| Formula | Symmetry | Theory | Result |
|---|---|---|---|
| Tb4FeGa12 | Im-3m | r²SCAN | site-projected moment m(Fe), neglecting 4f moments 2.39 Bohr magnetons |
| Dy2CuGe4O12 | P-1 | r2SCAN+U | site-projected moment m(Cu), neglecting 4f moments 0.74 Bohr magnetons |
| SmCoB5O10 | P21/c | r2SCAN+U | site-projected moment m(Co), neglecting 4f moments 2.63 Bohr magnetons |